Compound & Symmetry & System & Method & Result \\
\hline
intermetallic MoCr4Ir & F-43m & iridium-193 Mössbauer spectra & r2SCAN & isomer shift (IS) at the Ir site relative to Ir metal 0.74 mm/s \\
ytterbium iridium boride (YbIr3B2) & P6/mmm & iridium-193 Mössbauer spectra & r2SCAN & isomer shift (IS) at the Ir site relative to Ir metal -0.19 mm/s \\
intermetallic Y2IrPd3Ga4 & P-4m2 & iridium-193 Mössbauer spectra & r2SCAN & isomer shift (IS) at the Ir site relative to Ir metal -0.09 mm/s \\
intermetallic Fe15Ir & Pm-3m & iridium-193 Mössbauer spectra & r2SCAN & isomer shift (IS) at the Ir site relative to Ir metal 0.99 mm/s; QS(Ir) 0.00 mm/s \\